Simulation summary

SevenNet-l3i5 (machine-learned potential) predicts that Ag3Ni2In in P-6m2 has a conventional cell volume (Z = 1) of 99.12 Å³.
SevenNet-0+D3(BJ) (machine-learned potential) gives Ca3GeO in Imma, orthorhombic a conventional cell volume (Z = 4) of 410.1 Å³ and a volume per atom of 20.50 Å³.
rev-vdW-DF2 predicts that ZnSnGe2O4 in I4mm, tetragonal has a conventional cell volume of 238.4 Å³ and a number of atoms in the cell of 16.
SevenNet-l3i5 (machine-learned potential) predicts that Ca2AlTaO6 in I4/m, tetragonal has a conventional cell volume of 228.8 Å³ and a number of formula units Z of 2.
DFT (r2SCAN) predicts that ScCuSe2 in C2/m, monoclinic has a conventional cell volume of 332.1 Å³, a number of formula units Z of 4 and a volume per atom of 20.76 Å³.
vdW-DF3-opt2 predicts that germanium selenide in R-3m, rhombohedral has a conventional cell volume (hexagonal axes) of 285.4 Å³, a number of formula units Z of 6 and a volume per atom of 23.78 Å³.
optB86b-vdW gives Au2PdIn in I4/mmm, tetragonal a conventional cell volume of 140.5 Å³ and a number of formula units Z of 2.
DFT-PBE gives ZnAl in R-3m, rhombohedral a conventional cell volume (hexagonal axes) of 95.06 Å³ and a number of atoms in the cell of 6.